formula, space group, system, theory, remark, result
lutetium tin selenide Lu₃SnSe₂, Immm, spin-orbit: if heavy, "the Boltzmann equation for a metal (on r2SCAN's electron-phonon coupling, with PBEsol's spin-orbit correction)", -, "ρph(300 K) 25.02 μΩ cm; r2SCAN electron-phonon resistivity at room temperature in the lowest-resistivity direction, including any SOC correction 22.86 μΩ cm; r2SCAN electrical resistivity anisotropy ratio (max/min, including any SOC correction) 1.16; electron MFP at room temperature (r²SCAN, incl. SOC correction if any) 9.4 nm; Drude relaxation time at room temperature (r2SCAN, with any spin-orbit correction) 12.1 fs; 300 K resistivity of 8-nm-wide square nanowires from r2SCAN, corrected for spin-orbit interaction where applicable 37.3 μΩ cm"
palladium cadmium arsenide Pd₅CdAs, P4/mmm, -, r2SCAN, -, perceptual lightness L* 82; CIELAB a* -1; CIELAB b* 2; C* 3
barium strontium zinc fluoride BaSrZnF₆, P3̄1c, -, r2SCAN, -, CBM effective mass 0.55 m0
potassium aluminum selenide KAlSe₂, I4/mcm, -, PET-MAD-S 1.6 (machine-learned potential), -, enthalpy of formation -1.34 eV/atom
PbFCl-type NdOCl(001) with a fcc Cu(100) overlayer, -, -, r2SCAN+rVV10, this method failed a lab check: work of separation, work of separation per unit area 0.468 J m⁻²
scandium platinum silicide ScPtSi, Pnma, -, r2SCAN, -, Sc-projected ⟨ωph⟩ 200 1/cm; Pt-projected ⟨ωph⟩ 106 1/cm; Si-projected ⟨ωph⟩ 299 1/cm
Nb3Mo4, R3m, -, MACE-MPA-0 (machine-learned potential), -, enthalpy of formation -0.09 eV/atom
delafossite LuAgO₂, -, at 300 K, r2SCAN, -, frequency below which phonons contribute 50% of κL 68 1/cm; frequency below which phonons contribute 90% of κL 172 1/cm
zirconium iridium silicide Zr₃Ir₇Si₄, C2/m, -, r2SCAN, -, interband contribution to ε2 at 0.5 eV 47; interband contribution to ε2 at 0.75 eV 26; interband contribution to ε2 at 1 eV 28; interband contribution to ε2 at 1.25 eV 25; interband contribution to ε2 at 1.5 eV 25; interband contribution to ε2 at 2 eV 21
NdBi₂O₄I, P4/mmm, p-type carriers, HSE06, -, peak τ-scaled power factor σS²/τ at room temperature 16 ×10¹⁰ W/(m K² s); peak τ-scaled power factor σS²/τ at 600 K 34 ×10¹⁰ W/(m K² s); peak τ-scaled power factor σS²/τ at 900 K 59 ×10¹⁰ W/(m K² s)
Ca5Ag2Sn, I4/mcm, -, r2SCAN, -, N(EF) with SOC 0.45 per eV per atom
half-Heusler LiCdSb, -, -, r2SCAN, -, mass per unit volume 5.36 g cm⁻³; energy relative to competing phases -47 meV/atom; cohesive energy Ec 2.21 eV/atom
chromium titanium telluride CrTiTe₄, P2/m, -, r2SCAN+rVV10, -, chromium electric field gradient (Vzz) -2.07 ×10²¹ V/m²; Cr quadrupolar asymmetry parameter ηQ 0.77; unsigned quadrupole coupling constant (QCC) of Cr 7.53 MHz; highest-frequency Cr NQR line 4.12 MHz; titanium electric field gradient (Vzz) -2.77 ×10²¹ V/m²; Ti quadrupolar asymmetry parameter ηQ 0.23
SnTe (tin telluride), Pnma, "Mg incorporated on the Sn sublattice (MgSn), in the growth that favours it most", r2SCAN+rVV10 with HSE06 band edges, -, formation energy ΔEf with the Fermi level at the center of the bandgap 0.74 eV
strontium aluminum iridium oxide Sr₆AlIr₂O₁₂, C2/m, Mössbauer hyperfine parameters of 193Ir, r2SCAN, -, Ir isomer shift relative to Ir metal -0.61 mm/s
WMg6, Fm-3m, -, LDA, -, enthalpy of formation 0.35 eV/atom